[LDA] MoZr (space group #129) (remark: doubtful): average Fermi velocity = 3.571 10⁵ m/s
[MS-B86bl] BiAl2Se (space group #166) (remark: doubtful): average Fermi velocity = 9.625 10⁵ m/s